First-principles data

FeO6RuZn2 (R3, no. 146) by r²SCAN+U → cell volume (hexagonal axes, Z = 3) 309.0 Å³
As7Sm2Zn6 (P3m1, no. 156) by DFT-r2SCAN → cell volume (15 atoms) 333.0 Å³, volume per atom 22.20 Å³
Ni2Re (Cmcm, no. 63) by HISS → cell volume 137.9 Å³, number of formula units Z 4
Cl6SnZn2 (C2/c, no. 15) by r²SCAN+rVV10 → cell volume (Z = 4) 950.8 Å³, volume per atom 26.41 Å³
MnPt2Co3 (C2/m) by DFT-HSE06 (remark: doubtful: the cell isn't fully relaxed) → cell volume 167.9 Å³, number of atoms in the cell 12
BSe (Fmm2) by r²SCAN+D3(BJ) → cell volume 262.5 Å³, number of atoms in the cell 16, volume per atom 16.41 Å³
ZrPt2S6 (C2/m) by r²SCAN+D3(BJ) → cell volume 360.4 Å³, number of formula units Z 2
Ni8N (Fm-3m) by MACE-MPA-0 (machine-learned potential) → cell volume (Z = 4) 373.0 Å³
GaHfNi (P-62m, no. 189) by PET-MAD-S 1.6 (machine-learned potential) → cell volume (9 atoms) 136.7 Å³, volume per atom 15.19 Å³
Cu7Ge8MgO24 (P2/m, no. 10) by DFT-PBEsol → cell volume 492.8 Å³, number of atoms in the cell 40, volume per atom 12.32 Å³
BaPtSr2 (Cc, no. 9) by DFT-r2SCAN → cell volume (Z = 4) 722.4 Å³
CaO2PbS (P4mm, no. 99) by DFT-PBEsol → cell volume (5 atoms) 91.87 Å³
Al4As3P (P63mc) by PET-OMat-S (machine-learned potential) → cell volume 365.2 Å³, number of formula units Z 2, volume per atom 22.82 Å³
BeCu2S2Se2Sn (C2, no. 5) by r²SCAN-L → cell volume (Z = 2) 321.6 Å³, volume per atom 20.10 Å³
CNRe4 (P-6m2, no. 187) by DFT-r2SCAN → cell volume (Z = 1) 68.82 Å³
Sr2NbPbO6 (P4/mmm) by DFT-r2SCAN → cell volume 150.9 Å³, number of formula units Z 1
CuAg2C3N3S3 (Cm) by DFT-PBEsol → cell volume 474.8 Å³, number of formula units Z 2
Se5SrZn4 (P213, no. 198) by DFT-r2SCAN → cell volume (Z = 4) 966.0 Å³
Ac2C2I (P3121, no. 152) by DFT-PBEsol → cell volume (Z = 3) 378.0 Å³
SnPtS2Se2 (Imm2) by MACE-MPA-0 (machine-learned potential) → cell volume (Z = 4) 578.9 Å³, volume per atom 24.12 Å³
O10P2TiW (P4/n, no. 85) by r²SCAN+U+rVV10 → cell volume (28 atoms) 313.6 Å³
CaCo3O4 (Pnma, no. 62) by r²SCAN+U → cell volume (Z = 4) 416.3 Å³, volume per atom 13.01 Å³
Li7Mn16O32 (P1, no. 1) by r²SCAN+U → cell volume 561.0 Å³, number of atoms in the cell 55
AcAgOSe (P4/nmm, no. 129) by DFT-HSE06 → cell volume 170.9 Å³, number of atoms in the cell 8, volume per atom 21.36 Å³